DFT-HSE06 predicts that Ti₂Ag₂CoCuAl₂ (P4̄m2, No. 115) (remark: doubtful) has a cell volume V of 120.3 Å³ and a number of formula units Z of 1.

PBE0 predicts that NaMgZnBO₃Br₂ (R3, No. 146) has a conventional cell volume (hexagonal axes) of 578.5 Å³ and a number of formula units Z of 3.

DFT-PBEsol gives Rb₂PdS₂ (Cmc2₁, No. 36) a unit-cell volume (20 atoms) of 529.7 Å³ and a volume per atom of 26.49 Å³.

DFT-HSE06 predicts that CdSbAs (P3m1, No. 156) has a unit cell volume (3 atoms) of 75.20 Å³.

DFT-PBE gives GeHf2O6 (C222) a unit cell volume (18 atoms) of 406.7 Å³.

r2SCAN+rVV10 predicts that barium orthovanadate (R3̄m, No. 166) has a unit-cell volume (hexagonal axes, Z = 3) of 609.6 Å³ and a volume per atom of 15.63 Å³.

DFT-PBEsol predicts that MgTl₂SiS₄ (I4̄2m, No. 121) has a cell volume of 369.9 Å³ and a number of atoms in the cell of 16.

PET-OMat-S (machine-learned potential) gives Mo₃WCr₉ (R3m, No. 160) a conventional cell volume (hexagonal axes, 39 atoms) of 508.7 Å³.